Computed values

r2SCAN+rVV10 run on Al2Si2O5(OH)4 in Cc, monoclinic finished: distance between the nearest hydrogen and oxygen atoms = 0.96 Å, distance between the nearest silicon and oxygen atoms = 1.61 Å, distance between the nearest aluminum and oxygen atoms = 1.86 Å
r2SCAN+rVV10 run on P63/mmc Ru(10-10) on P63mc AlN(10-10), fit 2 (remark: this method failed a lab check: work of separation) finished: work of separation W_sep = 2.87 J/m^2
DFT-PBEsol run on half-Heusler NaCdAs, (110) facet, 4.6 Å thick film finished: surface electron affinity χ = 2.82 eV
the study of a defect (r2SCAN+rVV10, against HSE06's band edges) run on SiI3 in Pnma, orthorhombic, H interstitial defect (H(i)) finished: defect formation energy at mid-gap under the most favorable growth conditions = 2.10 eV
DFT-PBEsol run on NiTaF6 in Fm-3m, cubic finished: spin polarization near EF = -73.05 %, largest on-site spin moment = 1.034 μ_B
r2SCAN with HSE06 band edges run on Li2SrGeS4 in I-42m, tetragonal, La on the Sr site (LaSr), at the defect's most favorable μ limit (remark: further charges may be stable) finished: E_form at the VBM (q = +1) = -1.50 eV, E_form at the VBM (q = -1) = 4.69 eV
DFT (r2SCAN) run on Ba2Sc2O5 in Ima2 finished: upper limit of the phonon spectrum = 735 cm-1, highest LO phonon frequency at Γ = 734 cm-1, ⟨ωph⟩ = 285 cm-1, equivalent Debye temperature for the first phonon frequency moment = 547 K, maximum phonon gap = 11 cm-1, zero-point energy = 53.0 meV atom⁻¹
PBEsol+DMFT run on SrFeAlSe4 in P4/nbm, tetragonal, at a pressure of 1 GPa finished: largest persistent d-electron local moment in the paramagnet = 3.242 μ_B, max. instantaneous d moment = 3.347 μ_B
r2SCAN+U run on Sr4MoO6 in C2/c, monoclinic, (11-1) facet, Sr2O2-terminated, with Sr beneath finished: specific surface energy = 0.86 J/m^2
DFT (LDA) run on MgLuNO in P4/mmm, tetragonal finished: lowest optical phonon frequency at Γ (imaginary shown as negative) = 153.6 cm-1
DFT (r2SCAN) run on Pt6Cu5Sn in Immm, orthorhombic finished: DOS(EF) (with SOC) = 0.42 per eV per atom
DFT (r2SCAN) run on YCu2GaGe in P4/nmm, tetragonal finished: G = 58.2 GPa, modulus of elasticity in tension = 148 GPa, Poisson's ratio (μ) = 0.28, density = 7.16 g/cm3, hydrostatic bulk modulus = 110 GPa, universal anisotropic index = 0.27
DFT (r2SCAN) run on Y2NpO6 in P42/mnm, tetragonal finished: valence-band separation Ev1 − Ev2 within the VBM spin channel = 0.00 eV, energy separation between the spin-up and spin-down valence-band maxima = 0.64 eV
DFT (r2SCAN) run on Rh3Ir3Pt in R-3 finished: volume = 14.1 A^3/atom
DFT (r2SCAN) run on Heusler ScPd2In finished: DOS(EF) = 0.48 per eV per atom
r2SCANh run on MgAl2O4 in Cmcm, +0.5% uniaxial strain along [001] finished: calculated smallest valence-to-conduction band gap at the same k-point = 7.048 eV
DFT (r2SCAN) run on Ba(IO3)2 in C2/c finished: one-dimensional r.m.s. amplitude of vibration of barium atoms at 0 K = 0.040 Å, one-dimensional r.m.s. amplitude of vibration of iodine atoms at 0 K = 0.039 Å, one-dimensional r.m.s. amplitude of vibration of oxygen atoms at 0 K = 0.068 Å
DFT (r2SCAN) run on WC-type VN finished: Vzz at the V nucleus = -0.78 ×10²¹ V/m², asymmetry parameter η of the V EFG tensor = 0.00, magnitude of CQ(V) = 0.978 MHz, highest-frequency V NQR line = 0.210 MHz, Vzz at the N nucleus = -0.14 ×10²¹ V/m², asymmetry parameter η of the N EFG tensor = 0.00
DFT (r2SCAN) run on V2WCr in P4/mmm finished: mean interband ε″ (800–2500 nm) = 33
DFT (LDA) run on SnAgGe in F-43m, cubic, using the SnPtGe cell parameters finished: lowest optical phonon frequency at Γ (imaginary shown as negative) = 131.9 cm-1
DFT (r2SCAN) run on Ba3(PO4)2 in R-3m, rhombohedral, (0001) facet finished: specific surface energy = 0.43 J/m^2
DFT-PBEsol run on Pt4CoAl5 in P4/mmm, tetragonal finished: volume = 13.8 A^3/atom
DFT-PBEsol run on Zr3CN2 in Cm, monoclinic finished: lowest optical phonon frequency at Γ (imaginary shown as negative) = 121.0 cm-1, electron-phonon coupling strength λ = 0.813, electron MFP at 300 K = 2.145 nm
r2SCAN+D3(BJ)-ATM+SOC run on HfZr2Ti6CN2 in Cm finished: formation energy per atom = -0.94 eV/atom
r2SCAN+SOC run on Ta3Mo2Fe in P4/mmm, tetragonal finished: iron orbital moment m_orb for S ∥ c = 0.081 μ_B, orbital moment of Fe for a-axis magnetisation = 0.073 μ_B
r2SCAN+rVV10 run on Bi3Sb2Te2 in C2/m, monoclinic finished: calculated E_gap with SO coupling = 0.00 eV
hybrid DFT (HSE06) run on ZnGe0.5Sn0.5As2 in I-42d, tetragonal, random substitutional alloy finished: calculated E_gap with SO coupling = 0.79 eV, calculated bandgap bowing coefficient b = 0.23 eV
hybrid DFT (HSE06) run on kotoite (Mg3(BO3)2), vacant B site (VB) finished: (2+/1+) level relative to the valence band maximum = 0.12 eV, (2+/1+) level's depth below the conduction band minimum = 7.15 eV, (1+/1-) level relative to the valence band maximum = 2.67 eV, (1+/1-) level's depth below the conduction band minimum = 4.59 eV, (1-/2-) level relative to the valence band maximum = 3.58 eV, (1-/2-) level's depth below the conduction band minimum = 3.68 eV
hybrid DFT (HSE06) run on Y6PAs5 in C2/m, monoclinic, neutral vacant As site (VAs) (site 2 of 3), 36-atom supercell, referenced to the pure elements (remark: doubtful: it includes the strain energy of another functional's geometry) finished: E_f = 3.51 eV
r2SCAN+rVV10 run on non-crystalline 50Y2O3·46.2SrO·3.8Al2O3 (remark: a learned potential made the glass) finished: density = 4.821 g/cm3, modulus of elasticity in tension = 94.448 GPa, average coordination number of the cations = 5.825, average bond length = 2.335 Å, energy of formation = -3.561 eV/atom
hybrid DFT (HSE06) run on V3Re in P4/mmm, tetragonal finished: calculated electronic band gap = 0.00 eV [measured: V3Re (A15, Pm-3n): band gap = 0 eV (a metal, no gap)]
r2SCAN+U run on Sr2FeO3F in P4/nmm, tetragonal, (100) facet, Sr2FeO3F-terminated, with Sr2FeO3F beneath finished: shift of the outer Sr atoms toward the vacuum, relative to the slab midplane = -0.19 Å, shift of the outer Fe atoms toward the vacuum, relative to the slab midplane = -0.03 Å, shift of the outer F atoms toward the vacuum, relative to the slab midplane = -0.46 Å